Computed values

DFT-r2SCAN run on Mn2CuSe2S2 in F-43m finished: magnetisation μ0M = 0.62 T, spin polarization at EF = 99 %
r²SCAN+rVV10 run on NpCe3K3S8 in R-3m finished: magnetisation μ0M = 0.16 T
r²SCAN+rVV10 run on PaHgPbBr6 in P-31c finished: magnetisation μ0M = 0.032 T
r²SCAN+U run on Ba3ScU2O9 in Cm finished: magnetisation μ0M = 0.14 T